DFT results

When BeAl2SiN4 in Pc (temperature: 300) is calculated with DFT-HSE06, the largest principal value of the lattice thermal conductivity tensor at 300 K (HSE06) is 127.99 W m⁻¹ K⁻¹, the HSE06-BTE average κ_lat at 300 K with no isotope scattering is 120.81 W m⁻¹ K⁻¹, the four-phonon scattering fraction for heat-carrying phonons at 300 K (BTE, HSE06) is 1.5 %, the phonon mean free path at which the normalized cumulative κ_L reaches 0.5 (BTE with HSE06, T = 300 K) is 249.0 nm, the κ_L along a at 300 K (HSE06, BTE) is 127.31 W m⁻¹ K⁻¹ and the lattice thermal conductivity along the b axis at 300 K from the Boltzmann transport equation with HSE06 is 105.02 W m⁻¹ K⁻¹.